According to r2SCAN+rVV10, ZrNaCsCl6 [P-31c, #163] has an electron density of states mass of 13 m_e, an effective density of conduction states at 300 K of 1.2e+21 per cm³, a distance to the next conduction band of 0.00 eV, a hole mass of 25 m_e, a hole density of states mass of 23 m_e and an effective density of valence states at 300 K of 2.7e+21 per cm³.
According to r2SCAN meta-GGA, PaCr2Na3Se6 [C2/m, #12] has an electrons per atom (filled shells, Cr 3d) of 4.7, a band centre from the Fermi level (filled shells, Cr 3d) of -2.47 eV, an electrons per atom (filled shells, Pa 6d) of 2.6, an electrons per atom (filled shells, Pa 5f) of 1.8, a band centre from the Fermi level (filled shells, Pa 5f) of -1.71 eV and an electrons per atom (filled shells, Se 4p) of 4.7.
According to r2SCAN meta-GGA, InAgCaSr [F-43m, #216] (remark: metallic, and in good metals electrons carry most of the heat) has a bulk over shear modulus of 2.36, a longitudinal sound speed of 3.32 km/s, a transverse sound speed of 1.73 km/s, a mean sound speed of 1.93 km/s, a Debye temperature of 187 K and a minimum lattice thermal conductivity of 0.40 W/(m K).
According to r2SCAN meta-GGA, In2Li7 [P-3m1, #164] has a width of hyperbolic range of 0.00 eV and a mean interband ε2 from 800 to 2500 nm of 21.